Calculated properties

Within r2SCAN meta-GGA, a random solid solution of CuAl(S₁₋ₓSeₓ)₂ (x = 0.893) [I4̄2d] is found to have a volume of 21.2 Å³/atom.
Within r2SCAN meta-GGA, pseudocubic Si3P4 [P-43m] is found to have a volume of 18.8 Å³/atom.
C16H16N2O4S [P21] was studied in r²SCAN+rVV10, where its volume equals 9.3 Å³/atom.
Within optB86b-vdW, La(CN2)F [Cmcm] is found to have a volume of 13.1 Å³/atom.
Within r2SCAN meta-GGA, RaAl4S7 [Pmn21] is found to have a volume of 23.4 Å³/atom.
Within PET-OMat-S (machine-learned potential), Hf3B4 [Immm] (at 5 GPa) is found to have a volume of 11.4 Å³/atom.
Within r²SCAN+D3(BJ)-ATM, CsCN (cesium cyanide) [Pmmn] is found to have a volume of 30.9 Å³/atom.
Within DFT-LDA, Ta2CuAs4 [P-4m2] is found to have a volume of 16.9 Å³/atom.
FLi₅Te₄ [I4̄] was studied in r²SCAN+rVV10, where its volume equals 21.4 Å³/atom.
TiSb (titanium monoantimonide) [P6₃/mmc] was studied in r2SCAN meta-GGA, where its volume equals 21.8 Å³/atom.
RuSnTiZn [I4̄m2] was studied in PET-OMAD-S (machine-learned potential), where its volume equals 15.6 Å³/atom.
In₈Li₄Sr [I4/mmm] was studied in r2SCAN meta-GGA, where its volume equals 22.7 Å³/atom.
Within r2SCAN meta-GGA, Cu₂MnPd₄Te [R3̄m] is found to have a volume of 15.3 Å³/atom.
Within r²SCAN+rVV10, BaBr₈Ga₂ [P2/c] is found to have a volume of 34.8 Å³/atom.
In₃La₂Si₂ [C2/m] was studied in r2SCAN meta-GGA, where its volume equals 24.9 Å³/atom.
Within r²SCAN+rVV10, Sr3PtSb2 [Pnma] is found to have a volume of 31.4 Å³/atom.